First-principles data

Calculations on Pt2RhAl (space group Cmmm) with DFT (r2SCAN) yield a heat of formation of -0.6 eV per atom.
Calculations on alpha-Ti3SiC2 with DFT (r2SCAN) yield a heat of formation of -0.9 eV per atom.
With DFT (PBEsol), we obtain for BaCdAu2Zn (space group F222) (remark: doubtful: it relaxed to a cell whose proportions differ from the given one's by over 8%) a heat of formation of -0.5 eV per atom.
Calculations on Ni5ZnGa2 (space group Cmmm) with DFT (r2SCAN) yield a heat of formation of -0.3 eV per atom.